Calculated properties

Sc3GaAl4N8 (space group Cm) (+1% biaxial strain in the (010) plane) was studied in HSE06, where its longest distance from Ga to its first shell of neighbours equals 2.040 Å and its strain normal to the (010) plane equals -0.754 %.